Computed values

## titanium molybdenum aluminum carbide (Ti2MoAlC2) (space group P63mc)
MS1 results
formation energy from the elements: -0.65 eV/atom

## yttrium platinum gallium silicide (Y2Pt3GaSi4) (space group P-4m2)
r2SCAN results
formation energy from the elements: -1.02 eV/atom

## niobium tin selenide (NbSn3Se8) (space group P2/m)
r2SCAN results
remark: doubtful: it includes the strain energy of another functional's geometry
formation energy from the elements: -0.53 eV/atom

## Al4GaPSb4 (space group R3m)
r²SCAN+SOC results
formation energy from the elements: -0.30 eV/atom

## CuTi5Nb18O36 (space group P1)
r²SCAN+U results
formation energy from the elements: -2.74 eV/atom

## barium tin bromide (Ba3SnBr2) (space group Immm)
PBEsol results
formation energy from the elements: -1.50 eV/atom

## SrOs2O6 (space group P-31m)
r2SCAN results
remark: doubtful
formation energy from the elements: -1.60 eV/atom

## strontium copper arsenide (Sr2Cu6As5) (space group I4/mmm)
r2SCAN results
formation energy from the elements: -0.47 eV/atom

## Ba2DyNbO6 (space group Fm-3m)
r2SCAN results
formation energy from the elements: -3.40 eV/atom

## barium molybdenum oxide (BaMoO4) (space group Pnma)
r²SCAN+U results
formation energy from the elements: -2.62 eV/atom
lab value: BaMoO4 (tetragonal, I41/a): formation enthalpy -1516.3 kJ/mol (298 K)

## H4SnNI3 (space group R3)
PBEsol results
formation energy from the elements: -0.60 eV/atom

## C13H12Br2N4OZn (space group P-1)
r²SCAN+rVV10 results
formation energy from the elements: -0.16 eV/atom